When pyrite-type CoSe2 is calculated with PET-OMAD-S (machine-learned potential), the unit cell volume (12 atoms) is 187.8 Å³.
When YZr2Ga4 (space group I4/mmm, No. 139) is calculated with r²SCAN, the unit cell volume is 278.5 Å³ and the number of atoms in the cell is 14.
When SrFeCoSi2 (space group I-4m2) is calculated with PET-OMat-S (machine-learned potential), the unit cell volume is 169.2 Å³ and the number of atoms in the cell is 10.
We ran r2SCAN+rVV10 on BaMg2Bi2 (space group Fddd, No. 70) and found that its unit cell volume (40 atoms) is 1386 Å³.
When YTiIr2 (space group Fm-3m) is calculated with r²SCAN, the unit cell volume (16 atoms) is 278.4 Å³ and the volume per atom is 17.40 Å³.
When Si (space group Cmcm) is calculated with r²SCAN, the unit cell volume is 2144 Å³ and the number of atoms in the cell is 92.
When Hf3Si3N8 (space group R3) is calculated with PET-OMat-S+D3(BJ) (machine-learned potential), the unit cell volume (hexagonal axes, 42 atoms) is 485.6 Å³.
When LiNbB4 (space group P6/mmm) is calculated with r²SCAN, the unit cell volume (6 atoms) is 55.74 Å³.
When PtBiAs (space group P213, No. 198) is calculated with r²SCAN, the unit cell volume (Z = 4) is 261.2 Å³ and the volume per atom is 21.77 Å³.
We ran PET-OMat-S (machine-learned potential) on ordered HgSe0.5Te0.5 (space group P3m1, No. 156) and found that its unit cell volume is 135.6 Å³, its number of atoms in the cell is 4 and its volume per atom is 33.91 Å³.
When Mg2ZnWO6 (space group R3, No. 146) is calculated with HSE, the unit cell volume (hexagonal axes, Z = 3) is 319.5 Å³.
We ran r²SCAN on Zn24S23 (space group Pm, No. 6) and found that its unit cell volume is 917.9 Å³ and its number of atoms in the cell is 47.
When Sr2YbPt2 (space group P-3m1) is calculated with r²SCAN, the unit cell volume (5 atoms) is 137.9 Å³.
When VSbO4 (space group I41/amd, No. 141) is calculated with r2SCAN+rVV10, the unit cell volume is 320.6 Å³ and the number of formula units Z is 4.
When NiAl (space group P-3m1, No. 164) is calculated with GGA-PBEsol, the unit cell volume is 50.59 Å³, the number of atoms in the cell is 4 and the volume per atom is 12.65 Å³.
When LaOBr (space group P4/nmm, No. 129) is calculated with HSEsol, the unit cell volume (Z = 2) is 124.4 Å³.